Computed values

dinickel silicide in Pnma was studied in RPBE, where its volume of the unit cell (Z = 4) equals 135.7 Å³.
Ti3Rh in Pm-3n was studied in DFT-PBEsol, where its volume of the unit cell (Z = 2) equals 121.9 Å³.